DFT results

When Ru4PtCu4Al3 in Cm is calculated with DFT (PBE) (remark: another spin order may be lower), the M_tot is 0.70 μB per formula unit. We ran DFT (PBEsol) on Th2Si(P2O7)3 in P-1 and found that its total magnetic moment is 0.00 μB per formula unit.